Simulation summary

Within r2SCAN+rVV10, BaMgBi$_2$ in I4/mmm is found to have a DOS(E$_F$) (with SOC) of 0.14 per eV per atom.

Sb in Cmce was studied in r2SCAN+rVV10, where its DOS(E$_F$) (with SOC) equals 0.09 per eV per atom.

Within r2SCAN, Hf4SiC2 in Cmcm is found to have a DOS(E$_F$) (with SOC) of 0.33 per eV per atom and a cohesive energy E$_c$ including the spin-orbit interaction of 7.18 eV per atom.

Mg$_2$Ir$_5$GeB$_2$ in P4/mbm was studied in r2SCAN, where its DOS(E$_F$) (with SOC) equals 0.12 per eV per atom.

Within r2SCAN, SrIrCuGe2 in I-4m2 is found to have a DOS(E$_F$) (with SOC) of 0.44 per eV per atom.

Li$_6$MgSn$_2$ in Pnnm was studied in r2SCAN, where its DOS(E$_F$) (with SOC) equals 0.12 per eV per atom.

Within r2SCAN, La2Ir3AuGe4 in P-4m2 is found to have a DOS(E$_F$) (with SOC) of 0.51 per eV per atom.

Within r2SCAN, Ta$_6$CoRh$_5$ in Immm is found to have a DOS(E$_F$) (with SOC) of 0.76 per eV per atom and a cohesive energy E$_c$ including the spin-orbit interaction of 6.75 eV per atom.

Within r2SCAN+rVV10, SrSb$_3$Te$_6$ in P2$_1$/m is found to have a DOS(E$_F$) (with SOC) of 0.37 per eV per atom.

Hf4GeSe5 in C2/m was studied in r2SCAN, where its DOS(E$_F$) (with SOC) equals 0.30 per eV per atom.

Within r2SCAN, NiAu3Zn in Cmcm is found to have a DOS(E$_F$) (with SOC) of 0.44 per eV per atom.

Within r2SCAN, Sr$_6$RhAu$_2$N in P2$_1$/c is found to have a DOS(E$_F$) (with SOC) of 0.52 per eV per atom.

Cs$_4$NaHg$_3$F$_{12}$ in Im$\bar{3}$m was studied in r2SCAN, where its DOS(E$_F$) (with SOC) equals 0.29 per eV per atom.

Within r2SCAN, TaW in P2$_1$/m is found to have a DOS(E$_F$) (with SOC) of 0.77 per eV per atom and a cohesive energy E$_c$ including the spin-orbit interaction of 7.62 eV per atom.

WCo3 in Pmmn was studied in r2SCAN, where its DOS(E$_F$) (with SOC) equals 0.68 per eV per atom and its cohesive energy E$_c$ including the spin-orbit interaction equals 5.26 eV per atom.

Within r2SCAN, TiIrZn$_2$ in P2$_1$/m is found to have a DOS(E$_F$) (with SOC) of 0.38 per eV per atom and a cohesive energy E$_c$ including the spin-orbit interaction of 3.99 eV per atom.

Cs2TlCu2Br7 in I4/mmm was studied in r2SCAN+rVV10, where its DOS(E$_F$) (with SOC) equals 0.22 per eV per atom.

Within r2SCAN, Zr$_3$PtAl$_3$Ge$_2$ in P$\bar{6}$2m is found to have a DOS(E$_F$) (with SOC) of 0.65 per eV per atom.

Within r2SCAN, La$_2$Mg$_4$AgAu in Amm2 is found to have a DOS(E$_F$) (with SOC) of 0.60 per eV per atom.

Within r2SCAN+rVV10, SrCaIrSi in R3m is found to have a DOS(E$_F$) (with SOC) of 0.84 per eV per atom.

Ag$_3$IrBr$_7$ in Cm was studied in r2SCAN+rVV10, where its DOS(E$_F$) (with SOC) equals 0.43 per eV per atom.

Within r2SCAN, Sr$_3$Pt$_4$In$_7$ in C2/m is found to have a DOS(E$_F$) (with SOC) of 0.38 per eV per atom.

Within r2SCAN, LaMgAuAl$_2$ in Imm2 is found to have a DOS(E$_F$) (with SOC) of 0.48 per eV per atom.

Within r2SCAN, Pd$_6$GeSb$_2$ in P$\bar{6}$2m is found to have a DOS(E$_F$) (with SOC) of 0.47 per eV per atom.

Within r2SCAN+rVV10, PdGe2Te4 in R-3m is found to have a DOS(E$_F$) (with SOC) of 0.45 per eV per atom.

Within r2SCAN, HfMnSi in Pnma is found to have a DOS(E$_F$) (with SOC) of 0.25 per eV per atom and a cohesive energy E$_c$ including the spin-orbit interaction of 5.36 eV per atom.

Ca$_2$Ir$_3$PdSi$_4$ in P$\bar{4}$m2 was studied in r2SCAN, where its DOS(E$_F$) (with SOC) equals 0.54 per eV per atom.

Sc$_2$HfNi$_4$Ge$_2$Si$_2$ in Immm was studied in r2SCAN, where its DOS(E$_F$) (with SOC) equals 0.54 per eV per atom.

Within r2SCAN, Hf$_4$W$_2$C$_3$P$_3$ in C2/c is found to have a DOS(E$_F$) (with SOC) of 0.26 per eV per atom and a cohesive energy E$_c$ including the spin-orbit interaction of 6.92 eV per atom.

Within r2SCAN, Mg$_2$NiAuN in P4/mmm is found to have a DOS(E$_F$) (with SOC) of 0.17 per eV per atom.

Within r2SCAN+rVV10, BaRhBi in C2/m is found to have a DOS(E$_F$) (with SOC) of 0.39 per eV per atom.

Within r2SCAN, CeThSn$_6$ in P4/mmm is found to have a DOS(E$_F$) (with SOC) of 0.73 per eV per atom.